r2SCAN gives RhAuZn2 (I4/mmm) a reflectance (450 nm) of 44 %, a reflectance (550 nm) of 51 %, a reflectance (633 nm) of 58 % and a reflectance (650 nm) of 59 %. r2SCAN predicts that LaPd (Pnma) has a reflectance (450 nm) of 40 %, a reflectance (550 nm) of 52 %, a reflectance (633 nm) of 55 % and a reflectance (650 nm) of 54 %. r2SCAN gives Y3ScP4 (P2/c) a reflectance (450 nm) of 36 %, a reflectance (550 nm) of 37 %, a reflectance (633 nm) of 38 % and a reflectance (650 nm) of 38 %. r2SCAN+rVV10 predicts that PdBi2 (I4/mmm) has a reflectance (450 nm) of 62 %, a reflectance (550 nm) of 61 %, a reflectance (633 nm) of 62 % and a reflectance (650 nm) of 63 %.